{"compound": "B1 ZnO", "method": "vdW-DF-cx", "conventional cell volume (Z = 4) [Å³]": 78.10}
{"compound": "TiSrO3", "space_group": "P6_3/mmc", "method": "r²SCAN", "cell volume V (30 atoms) [Å³]": 370.0, "volume per atom [Å³]": 12.33}
{"compound": "Au2InN", "space_group": "P4/mmm", "method": "GGA-PBEsol", "cell volume V [Å³]": 88.90, "number of formula units Z": 1}
{"compound": "Pb4Mn3AlO4(BO3)4", "space_group": "P-1", "method": "r2SCAN+U", "cell volume (28 atoms) [Å³]": 345.5}